{"compound": "Rb2ZrF6", "space_group": "P-3m1", "method": "BEEF-vdW", "formation energy from the elements [eV/atom]": -3.56}
{"compound": "Mn2NiIr9", "space_group": "P4/mmm", "method": "r2SCAN", "formation energy from the elements [eV/atom]": -0.13}
{"compound": "Hf3Co2Li3", "space_group": "P-62m", "method": "MS-B86bl", "formation energy from the elements [eV/atom]": -0.02}
{"compound": "In", "space_group": "Fmmm", "method": "r2SCAN", "formation energy from the elements [eV/atom]": 0.00}
{"compound": "Ag2Cu2InSn", "space_group": "I4mm", "method": "r2SCAN", "formation energy from the elements [eV/atom]": 0.08}
{"compound": "MgCoGa5", "space_group": "P4/mmm", "method": "r2SCAN", "formation energy from the elements [eV/atom]": -0.10}
{"compound": "CuZn8Al15O32", "space_group": "R-3m", "method": "r²SCANh", "formation energy from the elements [eV/atom]": -2.81}
{"compound": "YSi2", "space_group": "Fm-3m", "method": "HSE06", "formation energy from the elements [eV/atom]": 0.27}
{"compound": "CaTc2Zn3", "space_group": "P6/mmm", "method": "PBEsol", "formation energy from the elements [eV/atom]": 0.10}
{"compound": "TiFe2In", "space_group": "P4/mmm", "method": "WC", "remark": "doubtful: it includes the strain energy of another functional's geometry", "formation energy from the elements [eV/atom]": -0.08}
{"compound": "CdPb3S3Se", "space_group": "R3m", "method": "PET-MAD-S 1.6 (machine-learned potential)", "formation energy from the elements [eV/atom]": -0.69}
{"compound": "Mg2Be8Se7S3", "space_group": "P-4m2", "method": "r²SCAN+rVV10", "formation energy from the elements [eV/atom]": -1.09}